DFT results

Ga2Al2N2PAs (space group No. 38), ordering with Amm2 symmetry, 50% of pairs unlike; TPSS (remark: doubtful: it includes the strain energy of another functional's geometry); energy per atom referenced to the Cm atomic arrangement: 2.408 meV atom⁻¹
ordered SnS1.5Se0.5 (space group No. 2); rev-vdW-DF2 (remark: doubtful: it relaxed to a cell whose proportions differ from the given one's by over 8%); energy per atom referenced to the Cm atomic arrangement: -1.952 meV atom⁻¹